Calculated properties

Formula	Space group	Theory	Remark	Maximum zone-center phonon frequency (no LO-TO splitting) [1/cm]
Y-Pt compound Y5Pt3	P6_3/mcm	r²SCAN	has imaginary modes; without LO-TO splitting	221